Computed values

- NiO$_2$ in P4$_2$/mnm, double counting: following, bands: r2scan, kelvin: 600: r2SCAN+DMFT at 600 K, paramagnetic largest long-time local moment (z component, paramagnetic DMFT) 0.01 μ_B, largest equal-time local moment along one axis in DMFT 1.17 μ_B